DFT results

K2TcBr4Cl2 (C2/m)
functional: r2SCAN+rVV10 shifted to the HSE06 gap
direct absorption onset at α = 1 μm⁻¹: 2.98 eV
theoretical absorption onset relative to the band gap: 0.21 eV
direct absorption onset at α = 10 μm⁻¹: 3.04 eV
direct absorption coefficient at 589 nm: 0.00 per μm
ideal solar conversion efficiency of a 0.5 micron thick PV cell without phonon-assisted absorption: 4.9 %

Cs1 K1 S1 Se2 Sn1 (C2/m)
functional: r2SCAN+rVV10 shifted to the HSE06 gap
direct absorption onset at α = 1 μm⁻¹: 3.08 eV
theoretical absorption onset relative to the band gap: 0.25 eV
direct absorption onset at α = 10 μm⁻¹: 3.58 eV
direct absorption coefficient at 589 nm: 0.00 per μm
ideal solar conversion efficiency of a 0.5 micron thick PV cell without phonon-assisted absorption: 3.5 %

C₄H₅CoN₉ (P2₁/c)
functional: r2SCAN+rVV10 shifted to the HSE06 gap
direct absorption onset at α = 1 μm⁻¹: 3.11 eV
theoretical absorption onset relative to the band gap: 0.02 eV
direct absorption onset at α = 10 μm⁻¹: 3.88 eV
direct absorption coefficient at 589 nm: 0.00 per μm
ideal solar conversion efficiency of a 0.5 micron thick PV cell without phonon-assisted absorption: 2.8 %

As1 Br6 Cs1 Sn1 (P312)
functional: r2SCAN+rVV10 shifted to the HSE06 gap
direct absorption onset at α = 1 μm⁻¹: 3.16 eV
theoretical absorption onset relative to the band gap: 0.15 eV
direct absorption onset at α = 10 μm⁻¹: 3.93 eV
direct absorption coefficient at 589 nm: 0.00 per μm
ideal solar conversion efficiency of a 0.5 micron thick PV cell without phonon-assisted absorption: 2.7 %

CaLa2CoO6 (P-1)
functional: r2SCAN+U shifted to the HSE06 gap
direct absorption onset at α = 1 μm⁻¹: 3.20 eV
theoretical absorption onset relative to the band gap: 0.09 eV
direct absorption onset at α = 10 μm⁻¹: 3.55 eV
direct absorption coefficient at 589 nm: 0.00 per μm
ideal solar conversion efficiency of a 0.5 micron thick PV cell without phonon-assisted absorption: 2.8 %

Br6 Ga1 Rb2 Sc1 (R3̄)
functional: r2SCAN+rVV10 shifted to the HSE06 gap
direct absorption onset at α = 1 μm⁻¹: 3.36 eV
theoretical absorption onset relative to the band gap: 0.01 eV
direct absorption onset at α = 10 μm⁻¹: 3.56 eV
direct absorption coefficient at 589 nm: 0.00 per μm
ideal solar conversion efficiency of a 0.5 micron thick PV cell without phonon-assisted absorption: 1.9 %

Ce1 P2 S6 Tl1 (P2₁/c)
functional: r2SCAN shifted to the HSE06 gap
direct absorption onset at α = 1 μm⁻¹: 3.65 eV
theoretical absorption onset relative to the band gap: 0.14 eV
direct absorption onset at α = 10 μm⁻¹: 5.38 eV
direct absorption coefficient at 589 nm: 0.00 per μm
ideal solar conversion efficiency of a 0.5 micron thick PV cell without phonon-assisted absorption: 0.3 %

Li1 N4 Re1 Zn2 (Pmn2₁)
functional: r2SCAN shifted to the HSE06 gap
direct absorption onset at α = 1 μm⁻¹: 3.37 eV
theoretical absorption onset relative to the band gap: 0.36 eV
direct absorption onset at α = 10 μm⁻¹: 3.44 eV
direct absorption coefficient at 589 nm: 0.00 per μm
ideal solar conversion efficiency of a 0.5 micron thick PV cell without phonon-assisted absorption: 1.6 %